Simulation summary

formula & symmetry & functional & result & experiment \\
\hline
triclinic Ba$_7$Nb$_3$O$_{15}$ & P1, #1 & r2SCAN meta-GGA & modulus of rigidity (G) 28.3 GPa; modulus of elasticity 75.6 GPa; Poisson's ratio 0.34; ρ 5.89 g/cm^3; K 76.8 GPa; universal anisotropy factor A$_U$ 0.67 & - \\
VMoP2 & P-3m1 & r2SCAN meta-GGA & modulus of rigidity (G) 148 GPa; modulus of elasticity 357 GPa; Poisson's ratio 0.21; ρ 6.28 g/cm^3; K 198 GPa; universal anisotropy factor A$_U$ 0.82 & - \\
tetragonal Co$_9$Ge$_4$B$_2$ & I$\bar{4}$2m, #121 & r2SCAN meta-GGA & modulus of rigidity (G) 94 GPa; modulus of elasticity 245 GPa & - \\
hexagonal ordered W$_{0.25}$Mo$_{0.75}$Se$_{0.5}$S$_{1.5}$ & P$\bar{6}$m2, #187 & r2SCAN+rVV10 & modulus of rigidity (G) 39.4 GPa; modulus of elasticity 96.0 GPa; Poisson's ratio 0.22; ρ 6.09 g/cm^3; K 40.3 GPa; universal anisotropy factor A$_U$ 5.3 & - \\
monoclinic Y$_4$O(NO$_3$)(OH)$_9$ & P2$_1$, #4 & r2SCAN meta-GGA & modulus of rigidity (G) 36.3 GPa; modulus of elasticity 92.9 GPa; Poisson's ratio 0.28; ρ 3.57 g/cm^3; K 69.9 GPa; universal anisotropy factor A$_U$ 0.06 & - \\
orthorhombic CuCrSnSe$_4$ & Imma, #74 & r2SCAN meta-GGA & modulus of rigidity (G) 35.1 GPa; modulus of elasticity 90.6 GPa; Poisson's ratio 0.29; ρ 5.91 g/cm^3; K 72.1 GPa; universal anisotropy factor A$_U$ 0.34 & CuCrSnSe4 (cubic, Fd-3m): density = 5.94 g/cm³ (directly measured density) \\
orthorhombic TiTa$_2$Nb$_2$B$_6$ & Cmmm, #65 & r2SCAN meta-GGA & modulus of rigidity (G) 227 GPa; modulus of elasticity 537 GPa; Poisson's ratio 0.18; ρ 9.43 g/cm^3; K 281 GPa; universal anisotropy factor A$_U$ 0.08 & - \\
rhombohedral Nb$_2$Fe$_3$Zn & R$\bar{3}$m, #166 & r2SCAN meta-GGA & modulus of rigidity (G) 88.1 GPa; modulus of elasticity 225 GPa; Poisson's ratio 0.28; ρ 8.40 g/cm^3; K 168 GPa; universal anisotropy factor A$_U$ 0.30 & - \\
SnH6C2P2O6 & P31c & r2SCAN+rVV10 & modulus of rigidity (G) 13 GPa; modulus of elasticity 31 GPa & - \\
orthorhombic BaCuSb$_2$ & Cmcm, #63 & r2SCAN+rVV10 & modulus of rigidity (G) 24 GPa; modulus of elasticity 62 GPa & - \\
ThS & Fm-3m & r2SCAN+rVV10 & modulus of rigidity (G) 42 GPa; modulus of elasticity 113 GPa & - \\
tetragonal TiTa$_4$Ge$_3$ & I4/mcm, #140 & r2SCAN meta-GGA & modulus of rigidity (G) 124 GPa; modulus of elasticity 309 GPa & - \\
orthorhombic VW & Cmmm, #65 & DFT (PBEsol) & modulus of rigidity (G) 81 GPa; modulus of elasticity 220 GPa & - \\
hexagonal ZrFe$_6$P$_4$ & P$\bar{6}$m2, #187 & r2SCAN meta-GGA & modulus of rigidity (G) 114 GPa; modulus of elasticity 273 GPa; Poisson's ratio 0.20; ρ 6.97 g/cm^3; K 152 GPa; universal anisotropy factor A$_U$ 0.01 & - \\
rhombohedral SrMg$_2$Au$_4$Zn & R$\bar{3}$m, #166 & r2SCAN meta-GGA & modulus of rigidity (G) 22.4 GPa; modulus of elasticity 60.5 GPa; Poisson's ratio 0.35; ρ 9.98 g/cm^3; K 65.7 GPa; universal anisotropy factor A$_U$ 1.4 & - \\
V2MoSiO6 & P1 & r2SCAN+U & modulus of rigidity (G) 99.8 GPa; modulus of elasticity 260 GPa; Poisson's ratio 0.30; ρ 5.35 g/cm^3; K 221 GPa; universal anisotropy factor A$_U$ 0.71 & - \\